Computed values

CrIr₅ (P4/mmm, no. 123)
functional: r²SCAN
cell volume: 82.57 Å³
number of formula units Z: 1
volume per atom: 13.76 Å³

Ta₃Nb₃As₃Sb₂P (C2, no. 5)
functional: PBEsol
cell volume (Z = 2): 432.7 Å³

GeGa₂Te₄ (I4̄m2, no. 119)
functional: PBE
cell volume: 393.6 Å³
number of formula units Z: 2

CsRaBi (P4/nmm)
functional: r²SCAN+rVV10
cell volume: 338.2 Å³
number of formula units Z: 2

silicon ditelluride (I4̄2d, no. 122)
functional: HSE06+D3
cell volume (12 atoms): 367.7 Å³

pyrite-type rhodium ditelluride
functional: optB88-vdW
cell volume (12 atoms): 281.4 Å³

sylvite (potassium chloride)
functional: PBE
cell volume (8 atoms): 259.8 Å³

GeSiO4 (C2)
functional: LDA
cell volume: 342.5 Å³
number of atoms in the cell: 24
volume per atom: 14.27 Å³

Ti₅Al₂C₃ MAX phase
functional: CHGNet 0.3.0 (machine-learned potential)
cell volume (hexagonal axes): 395.0 Å³
number of atoms in the cell: 30

Pt₂Hf₈N₇ (R3m, no. 160)
functional: r²SCAN
cell volume (hexagonal axes): 651.3 Å³
number of atoms in the cell: 51
volume per atom: 12.77 Å³

NaCl-type uranium arsenide
functional: HSE06
remark: doubtful
cell volume: 213.7 Å³
number of atoms in the cell: 8

Tm3S4 (Cmmm)
functional: r²SCAN
cell volume (Z = 2): 317.2 Å³

V3B4 (Immm)
functional: r²SCAN
cell volume: 118.4 Å³
number of atoms in the cell: 14

tetragonal germanium dioxide
functional: PBEsol
cell volume (Z = 2): 56.91 Å³

LiSr₂Cd (Fm3̄m, no. 225)
functional: r²SCAN
cell volume (Z = 4): 555.0 Å³

Ir2In2B (Immm)
functional: LDA
cell volume: 154.2 Å³
number of formula units Z: 2
volume per atom: 15.42 Å³

Cs₃Hg₄F₁₃ (I4/mmm, no. 139)
functional: r²SCAN
cell volume (Z = 2): 701.6 Å³
volume per atom: 17.54 Å³

InAl3N3P (Pm)
functional: PBEsol
cell volume (8 atoms): 109.5 Å³

Rb2GeS3 (C2/m)
functional: r²SCAN+rVV10
cell volume: 719.0 Å³
number of atoms in the cell: 24

PdHg (P213)
functional: PBE
cell volume (Z = 4): 150.3 Å³
volume per atom: 18.78 Å³

LaPb (Pm-3m)
functional: HSE06
cell volume: 64.82 Å³
number of atoms in the cell: 2
volume per atom: 32.41 Å³

GeSbAsSe₅ (Pnn2, no. 34)
functional: r²SCAN+rVV10
cell volume: 870.7 Å³
number of formula units Z: 4

AlIn₃Ge₄O₁₄ (R3̄m, no. 166)
functional: r²SCAN
cell volume (hexagonal axes): 673.8 Å³
number of formula units Z: 3

Be₂AsN₃ (Cmc2₁, no. 36)
functional: r²SCANh
cell volume (24 atoms): 204.5 Å³
volume per atom: 8.520 Å³

BaLa₂O₄ (Fd3̄m, no. 227)
functional: MACE-MPA-0 (machine-learned potential)
cell volume: 1174 Å³
number of formula units Z: 8

Co₄Cu₃Al (Cm, no. 8)
functional: EAM (force field)
cell volume: 191.7 Å³
number of formula units Z: 2
volume per atom: 11.98 Å³

MoSeTe (R3m, no. 160)
functional: SevenNet-0+D3(BJ) (machine-learned potential)
cell volume (hexagonal axes): 200.9 Å³
number of atoms in the cell: 9
volume per atom: 22.32 Å³

Pb₂SeTe (R3̄m, no. 166)
functional: GAM
cell volume (hexagonal axes): 426.0 Å³
number of formula units Z: 3
volume per atom: 35.50 Å³

cesium niobate (R3m, no. 160)
functional: MACE-MPA-0 (machine-learned potential)
cell volume (hexagonal axes, 15 atoms): 239.6 Å³

Ag₂GaBO₄ (I4̄, no. 82)
functional: HSE03
cell volume (Z = 2): 181.2 Å³

zinc silicon nitride (P3m1, no. 156)
functional: PBE
cell volume: 43.09 Å³
number of formula units Z: 1

BaCr₂Te₄ (Pnma, no. 62)
functional: r²SCAN+rVV10
cell volume (28 atoms): 817.3 Å³